DFT results

According to PBEsol, CdAg$_{3}$ in Pm$\bar{3}$m has a mean atomic volume of 17.4 Å^3/atom.
At the r2SCAN level, Tl2ZnSnF6 in R-3 shows a mean atomic volume of 16.7 Å^3/atom.